DFT results

## WMo4S5Se5 in Cm
SevenNet-0+D3(BJ) (machine-learned potential) results
volume of the unit cell (30 atoms): 562.3 Å³
volume per atom: 18.74 Å³

## Y2HfP3 in I4/mmm
rMS-RPBEl results
volume of the unit cell (12 atoms): 252.3 Å³
volume per atom: 21.03 Å³

## Ti4WCo3 in P4/mmm
PBEsol results
volume of the unit cell (8 atoms): 107.3 Å³
volume per atom: 13.41 Å³

## Ba6CoNi2Ge3 in Cm
PET-OMat-S (machine-learned potential) results
volume of the unit cell (24 atoms): 861.6 Å³

## tetragonal Mn3ZnGa4 in P4/mmm
r2SCAN results
volume of the unit cell (Z = 1): 114.6 Å³

## trigonal ordered GaTe0.5Se0.5 in P3m1
PET-OMat-S+D3(BJ) (machine-learned potential) results
volume of the unit cell: 216.4 Å³
number of atoms in the cell: 8
volume per atom: 27.05 Å³

## monoclinic AuInO2 in C2/m
r2SCAN results
volume of the unit cell (Z = 40): 2363 Å³

## trigonal MgHg2Zn3Te6 in P3m1
SevenNet-l3i5 (machine-learned potential) results
volume of the unit cell: 394.6 Å³
number of atoms in the cell: 12

## tetragonal Cs2Hg6S7 in P42nm
r2SCANh results
volume of the unit cell: 837.9 Å³
number of formula units Z: 2

## HfTaC2 in R-3m
PBEsol results
volume of the unit cell (hexagonal axes): 138.2 Å³
number of formula units Z: 3

## rhombohedral Pb4SnS2Se3 in R-3m
PET-OMat-S (machine-learned potential) results
volume of the unit cell (hexagonal axes): 851.6 Å³
number of atoms in the cell: 30
volume per atom: 28.39 Å³

## V3GeC in Cmcm
PET-OMAD-S (machine-learned potential) results
volume of the unit cell (Z = 4): 234.3 Å³

## monoclinic LuBiO4 in P2/c
PBEsol results
volume of the unit cell: 150.2 Å³
number of formula units Z: 2
volume per atom: 12.51 Å³

## triclinic Cd2SnSe3S in P1
r2SCAN results
volume of the unit cell: 197.5 Å³
number of formula units Z: 1
volume per atom: 28.21 Å³

## TaMo in P4/nmm
r2SCAN results
volume of the unit cell (Z = 2): 66.80 Å³

## rhombohedral VNb2Mo4 in R3m
PET-OMAD-S (machine-learned potential) results
volume of the unit cell (hexagonal axes): 336.7 Å³
number of atoms in the cell: 21
volume per atom: 16.03 Å³

## hexagonal Re2GaC in P-6m2
PBEsol results
volume of the unit cell (Z = 1): 48.88 Å³
volume per atom: 12.22 Å³

## monoclinic Zr2Ti2As4Te3Se in C2
r2SCAN results
volume of the unit cell: 507.9 Å³
number of formula units Z: 2
volume per atom: 21.16 Å³

## rhombohedral Ag8SF6 in R-3
HSE06 results
volume of the unit cell (hexagonal axes, 45 atoms): 750.9 Å³
volume per atom: 16.69 Å³

## monoclinic In4AlGaN6 in Cm
SevenNet-l3i5 (machine-learned potential) results
volume of the unit cell (Z = 2): 343.3 Å³

## tetragonal Pd2PtZn in P4/mmm
r2SCAN results
volume of the unit cell: 58.40 Å³
number of formula units Z: 1
volume per atom: 14.60 Å³

## TlCeCdTe3 in Cmcm
r2SCAN+rVV10 results
volume of the unit cell (Z = 4): 823.7 Å³
volume per atom: 34.32 Å³

## Y4AsBiSb2 in Cmmm
optB88-vdW results
volume of the unit cell (Z = 2): 466.8 Å³

## Zn2GeSiN4 in I-42m
r2SCAN results
volume of the unit cell (16 atoms): 171.8 Å³

## tetragonal Hf2VC3 in I4/mmm
r2SCAN results
volume of the unit cell (Z = 2): 136.8 Å³

## monoclinic GeSn2N4 in Pm
PBEsol results
volume of the unit cell: 207.3 Å³
number of atoms in the cell: 14
volume per atom: 14.81 Å³

## tetragonal V5Pd2 in I4/mmm
PET-OMat-S (machine-learned potential) results
volume of the unit cell (14 atoms): 196.0 Å³
volume per atom: 14.00 Å³

## monoclinic LaMn2O5(OH) in Cm
r2SCAN+rVV10 results
volume of the unit cell: 220.0 Å³
number of atoms in the cell: 20
volume per atom: 11.00 Å³

## orthorhombic InHI in Immm
WC results
volume of the unit cell: 341.5 Å³
number of formula units Z: 4

## tetragonal CdZnS2 in P-4m2
PET-MAD-S 1.6 (machine-learned potential) results
volume of the unit cell: 89.18 Å³
number of formula units Z: 1

## orthorhombic Sr3Pd2Cu3 in Cmcm
r2SCAN results
volume of the unit cell: 769.0 Å³
number of atoms in the cell: 32
volume per atom: 24.03 Å³

## hexagonal W3NbC4 in P-6m2
r2SCAN results
volume of the unit cell (Z = 1): 85.41 Å³